Computed values

Calculations on monoclinic Pm5Co2O12 (space group C2/m) with r2SCAN+U yield a site-projected moment m(Co), neglecting 4f moments of 1.13 μ_B.

With r2SCAN, we obtain for TbNi4Cd (space group F-43m) a site-projected moment m(Tb), neglecting 4f moments of -0.04 μ_B and a site-projected moment m(Ni), neglecting 4f moments of 0.21 μ_B.